Simulation summary

Formula  Symmetry  Theory  Remark  Result
calcium pyroniobate  C2/m  SevenNet-0 (machine-learned potential)  -  unit cell volume (Z = 2) 366.9 Å³
CuGa3AsPTe2  I212121  r2SCAN meta-GGA  -  volume of the unit cell (Z = 4) 776.7 Å³; volume per atom 24.27 Å³
Pb3HgSeTe3  Amm2  BLYP  doubtful: it relaxed to a cell whose proportions differ from the given one's by over 8%  unit cell volume 635.7 Å³; number of formula units Z 2
CsTh2P3  P-3m1  HSE06 hybrid DFT  -  unit cell volume (Z = 1) 184.1 Å³; volume per atom 30.68 Å³